First-principles data

B1 LaS
functional: GGA-PBE
TO phonon at Γ: 252 cm⁻¹